We ran r2SCAN on cubic intermetallic Mg4Cu4InSn3 (P-43m) and found that its ΔR between polarizations at 633 nm is 0 points and its a* minus b* in the CIE L*a*b* colour space is 70.
When orthorhombic lithium tungsten oxide Li3W2O7 (Cmc2_1) (wavelength: 633, thickness: 10) is calculated with r²SCAN+rVV10, the ΔR between polarizations at 633 nm is 13 points.